[GGA-PBEsol] ceria (CeO2) [Fm-3m]: cell volume V (12 atoms) = 157.3 Å³